Simulation summary

r2SCAN+D3(BJ) run on CsKAuBi (space group Ama2, orthorhombic) finished: conventional cell volume (16 atoms) = 625.2 Å³, volume per atom = 39.08 Å³
HSE06 hybrid DFT run on MgCdSe2 (space group I-42d, tetragonal) finished: conventional cell volume = 441.1 Å³, number of formula units Z = 4, volume per atom = 27.57 Å³
r2SCAN+rVV10 run on Sr3Ga2As4 (space group C2/c) finished: conventional cell volume = 960.1 Å³, number of formula units Z = 4
r2SCAN+rVV10 run on WMo3S3Te5 (space group Cm, monoclinic) finished: conventional cell volume = 548.4 Å³, number of atoms in the cell = 24
GFN1-xTB (tight binding) run on SiGe (space group P3m1, trigonal) finished: conventional cell volume (6 atoms) = 138.2 Å³, volume per atom = 23.04 Å³
r2SCAN meta-GGA run on K2Pd3US6 (space group Fmmm, orthorhombic) finished: conventional cell volume (96 atoms) = 2330 Å³
DFT-LDA run on rock-salt TaC (space group Fm-3m) finished: conventional cell volume = 85.99 Å³, number of atoms in the cell = 8, volume per atom = 10.75 Å³
MACE-MPA-0 (machine-learned potential) run on MgZn2O3 (space group Immm, orthorhombic) finished: conventional cell volume = 120.0 Å³, number of formula units Z = 2
DFT (PBEsol) run on In4SbAs3 (space group I-42m, tetragonal) finished: conventional cell volume = 373.2 Å³, number of formula units Z = 2
r2SCAN meta-GGA run on Ag2GeSeS2 (space group Cmc21, orthorhombic) finished: conventional cell volume (Z = 4) = 565.2 Å³
GAM run on KGeBi (space group P63mc, hexagonal) finished: conventional cell volume (Z = 2) = 228.4 Å³
r2SCAN+U run on BiNiF6 (space group R-3, rhombohedral) finished: conventional cell volume (hexagonal axes, 24 atoms) = 344.4 Å³
r2SCAN meta-GGA run on MoCo4Pt (space group F-43m, cubic) (remark: doubtful) finished: conventional cell volume (Z = 4) = 294.5 Å³, volume per atom = 12.27 Å³
HSE06 hybrid DFT run on Ca2PtCuAl4 (space group Pm, monoclinic) finished: conventional cell volume = 156.9 Å³, number of formula units Z = 1
DFT (PBEsol) run on W2Ir3Ni3 (space group P-6m2, hexagonal) finished: conventional cell volume = 105.1 Å³, number of atoms in the cell = 8
vdW-DF run on InGa2AlAs4 (space group R3m) finished: conventional cell volume (hexagonal axes) = 643.2 Å³, number of formula units Z = 3